Ag3F8 in P2_1/c, no. 14
functional: r²SCAN
separation of the two highest valence bands in the VBM spin channel: 0.00 eV